A F dopant on an O site in sphene (calcium titanium silicate) (space group C2/c) (site multiplicity 4, Wyckoff letter e, coordinates 0 0.07 0.25) was studied in r2SCAN with HSE06 band edges (remark: further charges may be stable; Its formation energy is below zero at every Fermi level, so either the crystal takes up this defect in bulk, or a competing phase that would limit it isn't listed), where its zero-phonon line energy E_ZPL for capture of a hole by the defect with charge 0 equals 3.88 eV, its Franck–Condon shift for hole capture at charge 0 equals 1.02 eV, its ⟨ħω⟩ (h⁺ capture, initial q = 0) equals 91 meV, its lower bound on the Huang–Rhys factor S for hole capture in charge state 0 equals 11.1, its classical hole capture barrier (q = 0) equals 2.01 eV and its PL peak position for radiative hole capture by the 0 charge state equals 2.86 eV.

Within r2SCAN meta-GGA, a neutral Hf vacancy in Hf5Si3 (space group P63/mcm) (site 4d at 1/3 2/3 0, Hf-rich) is found to have an E_form of 2.41 eV.

MgHfF6 (space group C2/m) was studied in r2SCAN meta-GGA (remark: doubtful), where its harmonic average of the effective mass of holes over crystal directions equals 3.451 m0.

TaTiWMo (space group F-43m) was studied in PET-OMAD-S (machine-learned potential) (remark: without LO-TO splitting), where its highest-frequency Γ mode without LO–TO splitting equals 262 cm⁻¹.

Substitutional B next to substitutional Ga in silicon was studied in HSE06 hybrid DFT (remark: shallow levels aren't counted), where its highest stable charge state equals 0 e and its q_min (most negative stable charge) equals -2 e.

Within r2SCAN meta-GGA, Ga₄GeSb₂Te (space group I-42m) is found to have an electron band mass of 0.03 m0.

Sc₅PdGe₄ (space group P4/mmm) was studied in r2SCAN meta-GGA, where its lattice parameter along the a axis equals 3.144 angstrom, its cell length c equals 18.78 angstrom, its density equals 5.560 g/cm^3 and its average distance from each atom to its closest neighbor equals 2.897 angstrom.

Within MACE-MPA-0 (machine-learned potential), SrCu₂O₃ (space group Pmmn) (uniaxial [001] strain of -1.5%) is found to have a volume per atom of 13.5 Å^3/atom.

Within r2SCAN meta-GGA, TaRu (space group P4/mmm) is found to have a ΔHf of -0.35 eV atom⁻¹.

Sc5Rh6In (space group Cmmm) was studied in r2SCAN meta-GGA, where its wavelength of the dip in reflectivity equals 440 nm and its reflectance at the dip equals 31 %.

Within r2SCAN meta-GGA, Ca₃Ir₄Sn₁₃ (space group Pm-3n) is found to have an average Bader charge of Ca of 1.41 e, an average Bader charge of Ir of -1.43 e and an average Bader charge of Sn of 0.12 e.

Within r2SCAN+rVV10, CsMo3Se3 (space group P63/m) is found to have a volume per atom of 25.4 Å^3/atom.

CeCd₃As₃ (space group Cmcm) was studied in r2SCAN+rVV10, where its max. atomic-sphere spin moment ms equals 1.03 Bohr magnetons.

Be₂Si₂AsP₃ (space group C2) was studied in r2SCAN meta-GGA, where its energy offset between the first and second valence bands equals 0.00 eV.

Within HSE06 hybrid DFT, Ga2Al3As5 (space group Cm) (-2.4% uniaxial strain along [100], other dimensions held) is found to have a lowest Γ-point phonon frequency excluding acoustic modes (imaginary reported as negative) of 74.71 cm⁻¹.

Within r2SCAN+rVV10, AgTcO₄F (space group P-1) is found to have a volume per atom of 13.3 Å^3/atom.

Within r2SCAN+rVV10 with HSE06 band edges, Ni(111) on a SrSnO₃(001) substrate is found to have an n-type Schottky barrier height of 0.288 eV.

Within r2SCAN meta-GGA, RhPd2Sn4 (space group C2/m) is found to have a mean Bader atomic volume of rhodium of 19.8 Å^3, a mean Bader atomic volume of palladium of 20.0 Å^3 and a mean Bader atomic volume of tin of 21.2 Å^3.

Fe₂NiGa(110) (space group F-43m) (film thickness 8.0 Å) was studied in N12, where its WF equals 4.43 eV.

Within r2SCAN meta-GGA, CsTcF₅ (space group Imma) is found to have an electron band mass of 1.20 m0.

Within r2SCAN+U, Li2PuO4 (space group Pnma) is found to have a mean Bader atomic volume of lithium of 3.1 Å^3, a mean Bader atomic volume of plutonium of 13.9 Å^3 and a mean Bader atomic volume of oxygen of 14.9 Å^3.

A Nb dopant on a Cr site in CrIr₃ (space group Pm-3m) (1 of 8 replaced) was studied in r2SCAN+rVV10, where its N(E) within ~0.4 eV of EF equals 0.686 states/eV per atom, its spin polarization around the Fermi energy equals 35.38 % and its largest local spin magnetic moment μ_spin equals 2.438 Bohr magnetons.

Within r2SCAN meta-GGA, CrMnCoGe (space group F-43m) is found to have a plasma energy of 2.01 eV, an rms Fermi velocity ⟨v_F²⟩^(1/2) of 2.31 ×10⁵ m/s, a ρλ of 30.2 ×10⁻¹⁶ Ω m² and a current spin polarization of 99 %.

Within MACE-MPA-0 (machine-learned potential), Al3TaO7 (space group C2221) (remark: without LO-TO splitting) is found to have a highest-frequency Γ mode without LO–TO splitting of 972 cm⁻¹.

C₁₂H₂₈BrN (space group I-4) was studied in r2SCAN+rVV10, where its average Bader charge of C equals 0.08 e, its average Bader charge of H equals 0.03 e, its average Bader charge of N equals -1.00 e and its average Bader charge of Br equals -0.77 e.

Ge in place of Si at the interface of WSi2(110) on Si(111) (1.95×10¹⁴ per cm²) was studied in r2SCAN meta-GGA (remark: an idealized interface; this method failed its lab check), where its electron Schottky barrier height equals 0.30 eV and its hole Schottky barrier height equals 0.48 eV.

Within r2SCAN+rVV10, Rb₄Mg₃SnCl₁₂ (space group Im-3m) is found to have a ΔHf of -2.12 eV atom⁻¹.

the ZrN(100) [Fm-3m]/HfS₂(0001) [P-3m1] interface was studied in r2SCAN+rVV10, where its minimum interfacial distance equals 2.67 angstrom and its interface dipole equals -3.02 eV.

Within r2SCAN0, zinc-blende BP (space group F-43m) (remark: of the electrons alone, at long wavelengths) is found to have a refractive index of 2.85 and an optical anisotropy Δn of 0.000. In the lab, BP (F-43m) shows a refractive index of 3.1 (at 589 nm).

Within r2SCAN meta-GGA, KCe₂PaO₆(O₂) (space group P2/m) is found to have a formation energy relative to the convex hull of 74 meV atom⁻¹, a cohesive energy of the solid of 6.35 eV atom⁻¹, a density of 6.54 g/cm^3 and an E_form (SOC) of -3.201 eV atom⁻¹.

rock salt rubidium bromide (space group Fm-3m) was studied in DFT (PBEsol), where its ΔHf equals -1.74 eV atom⁻¹. In experiments on it, the formation enthalpy is -389 kJ/mol (298 K).

IrF3 (space group R-3c) was studied in HSE06+BSE, where its energy of the first bright exciton equals 2.935 eV.